Simulation summary

With r2SCAN+rVV10, we obtain for Na4TlF5 (space group R-3m) a formation energy of -2.73 eV per atom.
With r2SCAN+rVV10, we obtain for LaRuCN (space group Pmmm) a formation energy of -0.35 eV per atom.
Calculations on stannite Cu2HgSnSe4 with r2SCAN yield a formation energy of -0.33 eV per atom.
With PBE, we obtain for Sc5Ge3 (space group P63/mcm) a formation energy of -0.85 eV per atom.
With PBEsol, we obtain for K4BrF3 (space group Pm-3m) a formation energy of -2.34 eV per atom.
With RPBE, we obtain for LiSnP (space group P4/nmm) (remark: doubtful: it includes the strain energy of another functional's geometry) a formation energy of -0.05 eV per atom.
With PBEsol, we obtain for TiIr3 (space group I4/mmm) a formation energy of -0.60 eV per atom.
With PBE, we obtain for K3B6O10Cl (space group R3m) a formation energy of -2.38 eV per atom.
With r2SCAN, we obtain for KPd3BiS2 (space group R-3m) a formation energy of -0.50 eV per atom.
With HSE06+D3, we obtain for Cd3IBr5 (space group Pmn21) a formation energy of -0.91 eV per atom.
Calculations on TiAgAl2 (space group P3m1) with PET-MAD-S 1.6 (machine-learned potential) yield a formation energy of -0.04 eV per atom.
With r2SCAN+rVV10, we obtain for SnBiAsTe (space group R-3m) a formation energy of -0.14 eV per atom.
With r2SCAN, we obtain for Ba2Cu8S7 (space group I-4m2) a formation energy of -0.75 eV per atom.
With r2SCAN+rVV10, we obtain for SnGeSi2S8 (space group P-4) a formation energy of -0.58 eV per atom.
With SevenNet-0 (machine-learned potential), we obtain for Li2Al2Si3GeO12 (space group P1) a formation energy of -2.64 eV per atom.
With r2SCAN, we obtain for La2PtAs (space group I41/amd) a formation energy of -1.42 eV per atom.
With r2SCAN, we obtain for TaFeSb (space group P63mc) a formation energy of 0.24 eV per atom.
Calculations on magnesium nickel hydride (space group C2/c) with r2SCAN+rVV10 yield a formation energy of -0.30 eV per atom.
Calculations on Sc3Si3H2 (space group Cmcm) with PBEsol yield a formation energy of -0.75 eV per atom.
With HSEsol, we obtain for Rb2Al2Se3S (space group C2) a formation energy of -1.27 eV per atom.
With r2SCAN, we obtain for PbSn3Te4 (space group Pm-3m) a formation energy of -0.32 eV per atom.
With HSE06, we obtain for KLuO2 (space group R-3m) a formation energy of -2.82 eV per atom.
Calculations on TiRuCN (space group P3m1) with r2SCAN yield a formation energy of -0.34 eV per atom.
Calculations on LaHg2 (space group P6/mmm) (spin-restricted) with r2SCAN yield a formation energy of -0.58 eV per atom.
Calculations on ScZn2 (space group P63/mmc) with r2SCAN yield a formation energy of -0.39 eV per atom.
With r2SCAN+rVV10, we obtain for β-tungsten diphosphide a formation energy of -0.42 eV per atom.
With PBE, we obtain for MnCrF5 (space group C2/c) a formation energy of -2.50 eV per atom.
With r2SCAN, we obtain for Gd2OsO7 (space group P-1) a formation energy of -2.32 eV per atom.
With PBE, we obtain for Ta3WMoC4 (space group R3m) a formation energy of -0.41 eV per atom.
With r2SCAN, we obtain for Ti3C2N (space group P-3m1) a formation energy of -1.34 eV per atom.
With PBEsol, we obtain for palladium monogermanide (space group Pm-3m) a formation energy of -0.30 eV per atom.
With HSE06, we obtain for BaYCuTeSe2 (space group Cmcm) a formation energy of -1.69 eV per atom.